Formula; Symmetry; Functional; Volume in a learned potential, at its own relaxed structure [Å³ per atom]; Formation energy in a learned potential, at its own relaxed structures [eV per atom]; Energy above rivals in a learned potential, at its own relaxed structures [meV per atom]
Cu2TiSe3; No. 12; the learned potential PET-MAD, at its own relaxed structure and not DFT's; 19.79; -0.691; 82